DFT results

Compound & Space group & Method & Result \\
\hline
Ta2O5 & C2/m & hybrid DFT (HSE06) & volume of the conventional unit cell 252.6 Å³; number of formula units Z 2; volume per atom 18.05 Å³ \\
cubic Ba1 P4 Th3 & Pm-3m & DFT (PBEsol) & conventional cell volume (Z = 1) 207.7 Å³; volume per atom 25.96 Å³ \\
tetragonal Gd1 Os1 Si1 & P4/nmm & DFT (r2SCAN) & unit cell volume (Z = 2) 118.6 Å³ \\
orthorhombic tungsten trisulphide & Imma & DFT (r2SCAN) & unit cell volume 310.7 Å³; number of atoms in the cell 16 \\
orthorhombic zirconium oxide & Pbca & rigid-ion Morse (force field) & conventional cell volume 320.0 Å³; number of atoms in the cell 24; volume per atom 13.33 Å³ \\
tetragonal Ag5 Sb1 Sn1 & P4/mmm & r²SCAN+SOC & volume of the unit cell (Z = 1) 145.7 Å³; volume per atom 20.82 Å³ \\
triclinic Cl10 H6 Pb4 Si4 & P-1 & HSE06+D3 & unit cell volume 669.0 Å³; number of formula units Z 1 \\
rhombohedral Al1 Ca1 S1 Sb1 & R3m & PET-OMat-S (machine-learned potential) & unit cell volume (hexagonal axes) 371.9 Å³; number of formula units Z 3 \\
hexagonal Cu1 Dy1 Ge1 & P6$_3$mc & DFT (PBE) & unit cell volume 114.3 Å³; number of formula units Z 2 \\
orthorhombic Li4 O4 Sn1 & Cmcm & DFT (r2SCAN) & unit cell volume (36 atoms) 375.5 Å³ \\
high-temperature hexagonal cesium trichlorocuprate(II) & - & DFT (PBE) & cell volume (10 atoms) 281.9 Å³; volume per atom 28.20 Å³ \\
Sc3AlN4 & P-6m2 & DFT (PBEsol) & conventional cell volume 99.47 Å³; number of formula units Z 1 \\